## monoclinic Cu₂Ga₂SSe₃ (C2, No. 5), temperature: 300
Boltzmann equation in the hybrid HSE06 results
average lattice thermal conductivity at 300 K from the Boltzmann transport equation (HSE06): 5.99 W/mK
min. principal κL (300 K, BTE, HSE06): 5.68 W/mK
ratio of largest to smallest principal lattice thermal conductivity at 300 K from the phonon Boltzmann equation at the HSE06 level: 1.14
mean relative phonon linewidth at 300 K (BTE, HSE06): 2.20 %
wave-like tunneling fraction of κL at 300 K from the Boltzmann transport equation with HSE06: 2.00 %